Calculated properties

r2SCAN+rVV10 gives ScAlCl6 in R3 a maximum phonon frequency ω_max at the Gamma point (no NAC) of 400 1/cm, a frequency of the most intense Raman mode in the 120–400 cm⁻¹ range of 289 1/cm, a scattering efficiency S of the strongest band at Raman shifts from 120 to 400 cm⁻¹ of 131.1 10⁻⁹ per cm and steradian, a combined scattering efficiency of all Raman peaks from 120 to 400 cm⁻¹ (longitudinal optical phonons omitted) of 285.2 10⁻⁹ per cm and steradian and a Raman area ratio A_peak/A_total (strongest peak within 120–400 cm⁻¹ over full spectrum) of 43 %.
DFT (PBEsol) predicts that tetragonal Al3NiCoRu in P4mm has an a of 2.924 angstrom, a c-axis lattice parameter of 8.502 angstrom, a mass density of 6.843 g/cm3 and an average nearest-neighbor distance ⟨d_NN⟩ of 2.493 angstrom.